Within r²SCAN+rVV10 with HSE06 band edges, BiOCl on PtS2 is found to have an electron barrier from the lower sheet into the upper of -0.414 eV.